Simulation summary

GaLi4SbO6 (C2) | r2SCAN meta-GGA | distance to the convex hull: 0.0 meV per atom | atomization energy per atom: 4.49 eV per atom | D_calc: 4.77 g cm⁻³ | formation energy E_f calculated with spin–orbit coupling (SOC): -2.090 eV per atom
barium iron sulfide (BaFe2S3) (Pm) | r2SCAN meta-GGA | distance to the convex hull: 0.0 meV per atom | atomization energy per atom: 4.61 eV per atom | D_calc: 4.25 g cm⁻³
(C2H5N4)(NO3) (Cc) | r²SCAN+rVV10 | distance to the convex hull: 498 meV per atom | atomization energy per atom: 4.13 eV per atom | D_calc: 1.78 g cm⁻³
calcium europium tantalum oxide (Ca2EuTaO6) (Pc) | r2SCAN meta-GGA | distance to the convex hull: 14 meV per atom | atomization energy per atom: 6.41 eV per atom | D_calc: 6.38 g cm⁻³ | formation energy E_f calculated with spin–orbit coupling (SOC): -3.285 eV per atom
lithium yttrium uranium telluride (Li4Y3UTe8) (R-3m) | r²SCAN+rVV10 | distance to the convex hull: 9 meV per atom | atomization energy per atom: 4.27 eV per atom | D_calc: 5.60 g cm⁻³ | formation energy E_f calculated with spin–orbit coupling (SOC): -1.408 eV per atom
Hg2P3Cl (C2/c) | r2SCAN meta-GGA | distance to the convex hull: 0.0 meV per atom | atomization energy per atom: 2.36 eV per atom | D_calc: 6.57 g cm⁻³ | formation energy E_f calculated with spin–orbit coupling (SOC): -0.305 eV per atom
RbZn2In2F7 (R32) | r2SCAN meta-GGA | distance to the convex hull: 107 meV per atom | atomization energy per atom: 3.57 eV per atom | D_calc: 4.07 g cm⁻³
nickel vanadium oxide (Ni2V2O7) (C2/m) | r²SCAN+U | distance to the convex hull: 51 meV per atom | D_calc: 4.24 g cm⁻³
cesium sodium zinc hydride (CsNaZnH4) (P21/m) | r2SCAN meta-GGA | distance to the convex hull: 0.0 meV per atom | atomization energy per atom: 2.08 eV per atom | D_calc: 3.14 g cm⁻³
barium nickel scandium oxide (BaNi2Sc8O15) (Cmc21) | r²SCAN+U | distance to the convex hull: 13 meV per atom | D_calc: 4.53 g cm⁻³
potassium thallium cadmium fluoride (KTlCdF4) (I4mm) | r2SCAN meta-GGA | distance to the convex hull: 30 meV per atom | atomization energy per atom: 3.52 eV per atom | D_calc: 5.57 g cm⁻³ | formation energy E_f calculated with spin–orbit coupling (SOC): -2.413 eV per atom
(NH4)2Fe(C2O4)Cl3·2H2O (P21/m) | r²SCAN+U+rVV10 | distance to the convex hull: 59 meV per atom | D_calc: 1.83 g cm⁻³